Calculated properties

PBEsol predicts that MgHg5SeTe5 (space group P3m1) has a 589 nm reflectivity of 37.71 %, a real part of the complex refractive index at 589 nm of 3.198, an extinction coefficient at 589 nm of 1.707, a real part of the complex refractive index at 193 nm of 1.313 and an extinction coefficient at 193 nm of 2.101.
r2SCAN+DMFT at 600 K with a fixed double counting, paramagnetic gives TiCr2Al (space group Fm-3m) (double counting: fixed, bands: r2scan, kelvin: 600) a PM-state E_gap (DMFT) of 0.0 eV and a largest DMFT instantaneous on-site magnetic moment (z component) of 2.87 Bohr magnetons.
r2SCAN predicts that a (11-23)-oriented surface of ScMo3N6 (space group No. 182) has a surface formation energy of 1.05 J/m2.
r2SCAN+rVV10 gives CrNbSe5 (space group No. 11) a sliding barrier ΔE_slide of 5.27 meV Å⁻² and a barrier height for layer gliding (at the higher-barrier gap where there are two) of 5.27 meV Å⁻².
HSE06+SOC predicts that CdAl4Sb4S (space group No. 160) has a relaxation-time-normalized electrical conductivity of the undoped crystal at 600 K of 3.6e-05 ×10¹⁸ per Ω m s and a relaxation-time-normalized electrical conductivity of the undoped crystal at 900 K of 0.0025 ×10¹⁸ per Ω m s.
r2SCAN+U gives gamma-Ni2SiO4 (temp. 600 K) a force from third-order IFCs as % of that from second-order IFCs at classical thermal displacements of 20, a four-phonon share of heat-carrying phonon scattering in per cent of 7 and a percentage contribution of tunneling to thermal conductivity of 5.
PBEsol gives ordered TiFeRhIn0.5Al0.5 (space group No. 115) a softest optical mode frequency at q = 0 (negative if unstable) of 133.3 cm⁻¹.
r2SCAN shifted to the HSE06 gap predicts that α-PrB3O6 has a n at 589 nm along the indicatrix axis 12° from the crystallographic c axis of 1.70, a refractive index n at 49° from [100] (λ = 589 nm) of 1.77 and a RI at 589 nm (along b) of 1.78.
HSE06 gives Ba4Sr2La2Co4O15 (space group No. 9) a theoretical min. direct gap of 3.13 eV.
derived from HSE06, and from the study of self-trapping (r2SCAN+rVV10, with the carrier's self-interaction removed) predicts that Cs2GeCl4 (space group Pnma) has a theoretical Eg − STH level depth of 2.05 eV.
r2SCAN gives ordered GaAs0.875P0.125 (space group No. 216) an average second-order on-site IFC of Ga atoms of 155 N/m, an average second-order on-site IFC of As atoms of 184 N/m and an average second-order on-site IFC of P atoms of 179 N/m.
r2SCAN shifted to the HSE06 gap predicts that BaCuHg2F8 (space group P-1) has an E_onset (direct absorption, α = 1/μm) of 4.14 eV, a theoretical offset of the absorption onset above the band gap of 0.40 eV, an E_onset (direct absorption, α = 10/μm) of 5.49 eV, an optical absorption coefficient for vertical transitions at a wavelength of 589 nm of 0.00 per μm and an ideal solar cell efficiency for a 0.5 μm thick absorber with direct absorption only of 0.0 %.
HSE06 gives the V_Cu defect in kesterite Cu2ZnSnSe4 (2a position with (x, y, z) = (0, 0, 0)) an E(0/−1) - E_VBM of 0.03 eV and an E_CBM - E(0/−1) of 0.96 eV.
Stillinger-Weber (force field) gives ordered Cd0.2Hg0.6Zn0.2Se (space group No. 44) a bulk modulus B of 54 GPa.
r2SCAN predicts that Zr3AuC2 (space group No. 194) has a spectral position of the reflectivity minimum of 450 nm and a reflectance at the dip minimum of 44 %.
r2SCAN predicts that WAu3 (space group No. 47) has a theoretical density of 18.97 g/cc, a mean nearest-neighbour (NN) spacing of 2.789 Å, a lattice parameter along the a axis of 2.789 Å, a b-axis lattice constant of 4.038 Å, a unit-cell edge length c of 6.021 Å and a mean distance between the gold site and the 12 closest atoms of 2.897 Å.
r2SCAN gives Ni6InTe2 (space group No. 107) a bulk modulus B of 119 GPa.
r2SCAN gives nordenskiöldine (CaSn(BO3)2) a DOS effective mass of electrons mde of 0.74 mₑ, a hole density-of-states effective mass of 9.81 mₑ, a minimum CB to CB+1 separation ΔE_min around the CBM of 2.70 eV, an electron effective mass in the lightest direction of 0.59 mₑ, an electron effective mass in the heaviest direction of 1.30 mₑ and an energy separation between the CBM and the opposite-spin conduction band edge of 0.00 eV.
MACE-MPA-0+D3(BJ) (machine-learned potential) predicts that Ba2LuO3Br (space group No. 129) has a softest optical mode frequency at q = 0 (negative if unstable) of 28.30 cm⁻¹.
PBEsol predicts that PtRh2Ga (space group No. 65) has a bulk modulus B of 250 GPa.
r2SCAN+rVV10 with HSE06 band edges gives the H_i defect in CuAlBr4 (space group No. 112) a ZPL of the conduction-band-to-defect transition (initial charge state 0) of 2.10 eV, a reorganization energy for electron capture by the q = 0 defect of 0.65 eV, a mean phonon energy of the q → q − 1 electron-capture transition with q = 0 of 81 meV, a classical electron capture barrier for charge state 0 of 0.81 eV, an emission peak energy for radiative electron capture in charge state 0 of 1.45 eV and a FWHM at 300 K of the luminescence from electron capture by a centre of charge 0 of 0.56 eV.
r2SCAN+U predicts that Ca2MnTaO6 (space group No. 2) has an energy above the convex hull of 0.0 meV atom⁻¹, a theoretical density of 5.84 g/cc and a DFT+SOC formation energy of -3.092 eV atom⁻¹. As measured, CaMn0.5Ta0.5O3 (alloy, orthorhombic perovskite, Pnma) has a density of 5.811 g/cm³ (X-ray density).
r2SCAN gives Cs2NaRhH6 (space group No. 164) an in-plane (ab) hole effective mass of 20 mₑ.
r2SCAN with HSE06 band edges predicts that the Al_Zn defect in 15R-ZnS (space group No. 160) (3a site, fractional coordinates 0, 0, 0.27, growth limit where the defect forms most readily) (remark: further charges may be stable) has a formation energy with the Fermi level at midgap of -0.27 eV.